HSE run on TbIG (terbium iron garnet) finished: unit cell volume = 1904 Å³, number of formula units Z = 8
WC run on AgAl3 (Pm-3m) finished: volume of the unit cell = 65.93 Å³, number of atoms in the cell = 4, volume per atom = 16.48 Å³
HSE run on Sr2Cu2BiSb (C2/m, monoclinic) finished: unit cell volume = 651.4 Å³, number of formula units Z = 4
r²SCAN run on α-LiSiON finished: unit cell volume (16 atoms) = 156.3 Å³
GGA-PBEsol run on ScZrP2 (P4/mmm) finished: unit cell volume = 71.76 Å³, number of formula units Z = 1
vdW-DF3-opt2 run on Cu2Sc2S3Te (C2, monoclinic) finished: volume of the unit cell = 310.8 Å³, number of formula units Z = 2
GGA-PBEsol run on BeCd3Se4 (P-43m, cubic) finished: unit cell volume (Z = 1) = 199.3 Å³
GGA-PBEsol run on Co3Si (P6_3/mmc, hexagonal) finished: unit cell volume (Z = 2) = 80.82 Å³
GGA-PBE run on Ca2SnPCl3 (P4/mmm, tetragonal) finished: unit-cell volume = 192.1 Å³, number of formula units Z = 1
GGA-PBEsol run on α-lithium nitride finished: unit cell volume = 43.42 Å³, number of atoms in the cell = 4
rVV10 run on C10H10Br4 (P21/c) finished: cell volume = 592.6 Å³, number of atoms in the cell = 48
PBE+D3(BJ) run on NbTi2MoS8 (P-6m2) finished: unit cell volume (12 atoms) = 216.6 Å³, volume per atom = 18.05 Å³
GFN1-xTB (tight binding) run on RuNi3Si4 (Pm, monoclinic) (remark: doubtful: it relaxed to a cell whose proportions differ from the given one's by over 8%) finished: unit cell volume = 113.1 Å³, number of formula units Z = 1
GGA-PBE run on TaW2 (I4/mmm, tetragonal) finished: cell volume V (6 atoms) = 99.74 Å³
GGA-PBEsol run on CuRuSi2 (P4/mmm, tetragonal) finished: unit-cell volume (12 atoms) = 151.3 Å³
r²SCAN run on Li4MnTe4 (I-42m) finished: unit cell volume = 512.6 Å³, number of atoms in the cell = 18
GGA-PBEsol run on Y2NBr3 (Ibam, orthorhombic) finished: unit cell volume = 564.1 Å³, number of atoms in the cell = 24
HSE run on YNi4Sn (Cmmm, orthorhombic) finished: cell volume (Z = 2) = 180.4 Å³
PET-OMat-S (machine-learned potential) run on MoFeP (Pnma, orthorhombic) finished: unit cell volume = 145.7 Å³, number of atoms in the cell = 12, volume per atom = 12.14 Å³
GGA-PBEsol run on HfZrSi2O8 (Pmmm) finished: conventional cell volume = 125.3 Å³, number of atoms in the cell = 12
SevenNet-0 (machine-learned potential) run on PtAu (P4/mmm, tetragonal) finished: conventional cell volume = 33.64 Å³, number of formula units Z = 1
r²SCAN run on Rh3Pb2S2 (R-3m, rhombohedral) finished: volume of the conventional unit cell (hexagonal axes, 21 atoms) = 401.3 Å³
SevenNet-l3i5 (machine-learned potential) run on La2AsTe (R-3m, rhombohedral) finished: cell volume V (hexagonal axes) = 387.1 Å³, number of atoms in the cell = 12
HSE run on ScTi5 (P-62m, hexagonal) finished: volume of the unit cell = 109.2 Å³, number of atoms in the cell = 6